{"formula": "K2EuSiSe5", "sg": "P21/c", "case": "after r2SCAN+rVV10 structural relaxation", "xc": "LC-ωPBE", "computed E_gap [eV]": 6.91, "expt.": "band gap 2.0 eV (monoclinic)"}
{"formula": "Li2Ba2CeS5", "sg": "C2/m", "xc": "r²SCAN", "computed E_gap [eV]": 1.19}
{"formula": "NaSrGeNbO6", "sg": "F-43m", "xc": "DD-PBE0", "computed E_gap [eV]": 5.05}
{"formula": "Ba2CaPt4Sn3", "sg": "P-4m2", "xc": "r²SCAN", "computed E_gap [eV]": 0.00}
{"formula": "M-type lutetium tantalate", "case": "-1.5% [001] uniaxial strain", "xc": "HSE06", "computed E_gap [eV]": 5.74}
{"formula": "LiCaAs", "sg": "Pnma", "xc": "r²SCAN", "computed E_gap [eV]": 1.55}
{"formula": "ordered LiSn0.5Ge0.5Se1.5S0.5", "sg": "Cm", "case": "(100) biaxial strain, ε = +1.6%", "xc": "PBE0", "computed E_gap [eV]": 2.91}
{"formula": "Ba2InBiSb", "sg": "P21/m", "xc": "HSE06", "computed E_gap [eV]": 0.00}
{"formula": "ZnSeO4·H2O", "sg": "C2/c", "xc": "HSE06", "computed E_gap [eV]": 5.10}
{"formula": "ZnAu2(SO4)4", "sg": "Fdd2", "xc": "HSE06", "computed E_gap [eV]": 3.59}
{"formula": "NaSnSb", "sg": "P63mc", "xc": "HSE06", "computed E_gap [eV]": 0.13}
{"formula": "NbCo3Ti2", "sg": "P4/mmm", "xc": "PBEsol+DMFT", "computed E_gap [eV]": 0.00}